Simulation summary

* YNi2Al (space group Pmma): r2SCAN Y 4d PDOS at EF (states/eV/Y atom) 0.45, Ni 3d PDOS at EF (states/eV/Ni atom) 0.48, Al 3p PDOS at EF (states/eV/Al atom) 0.34
* InCoSc (space group Pnma): r2SCAN shear modulus G 45.6 GPa, E-modulus 117 GPa, ν 0.28, crystal density 6.63 g/cm^3, bulk modulus under hydrostatic loading 87.6 GPa, universal anisotropy 1.2
* C16H11AgF2N3O2P (space group P-1): r2SCAN+rVV10 ΔHf -0.21 eV atom⁻¹
* C4H6Cl4Cu4N4 (space group P21/c): r2SCAN+rVV10 incompressibility 33 GPa
* BeO, neutral O vacancy, wurtzite, charge 0: CCSD(T) embedded in RPA+ (remark: this method missed its lab check) formation energy with the chemical potential set to half the energy of a free O2 molecule 8.15 eV
* wurtzite ZnO (space group P63mc), N_{O}–Si_{Zn} pair: HSE06 association energy for Fermi energy at mid-gap (energy cost of separating the pair) 1.58 eV, association energy for Fermi energy at the conduction band edge (energy cost of separating the pair) 1.70 eV, association energy for neutral defects (energy cost of separating the pair) 2.84 eV
* a-(ZnO)0.743(In2O3)0.143(SnO2)0.114: r2SCAN+rVV10 (remark: a learned potential made the glass) minimum thermal conductivity at room temperature (Cahill-Pohl model) 0.94 W m⁻¹ K⁻¹, κ_min (Cahill-Pohl, high-T limit) 1.1 W m⁻¹ K⁻¹, longitudinal speed of sound 5.13 km s⁻¹, shear wave velocity 2.50 km s⁻¹
* LuO2 (space group C2/m): PBEsol mean atomic volume 12.0 Å3/atom
* Hf3Ni2RhGa3 (space group P-62m): r2SCAN incompressibility 166 GPa
* AlGaZnTi (space group Pmmm): r2SCAN zz component of the Al electric-field-gradient tensor in its principal axis system 2.47 ×10²¹ V/m², EFG asymmetry parameter η at the Al site 0.35, magnitude of e²qQ/h at the Al site 8.76 MHz, highest-frequency Al NQR line 2.57 MHz
* RhCoMnSb (space group F-43m): r2SCAN + spin-orbit coupling Mn orbital magnetic moment (spin quantization axis along a) 0.018 μ_B, Co orbital magnetic moment (spin quantization axis along a) 0.049 μ_B, Rh orbital magnetic moment (spin quantization axis along a) 0.019 μ_B
* ReTlKBr6 (space group P-31c): r2SCAN+rVV10 absolute local spin moment on Re including SOC 1.90 μ_B
* IrMn4Ta (space group F-43m): r2SCAN absorptive part of the interband relative permittivity at 3 eV 20, absorptive part of the interband relative permittivity at 5 eV 12
* Ge5C3 (space group Cm), +2% biaxial strain in the (001) plane: PET-OMat-S (machine-learned potential) (remark: without LO-TO splitting) highest-frequency Γ mode without LO–TO splitting 868 cm-1
* NaLa2TaO6 (space group P21/c): r2SCAN mean atomic volume 13.9 Å3/atom
* Pd3Ti (space group I4/mmm): r2SCAN+SOC N(E) within ~0.2 eV of EF 0.469 states/eV per atom, mean magnitude of the group velocity on the Fermi surface 3.796 10⁵ m/s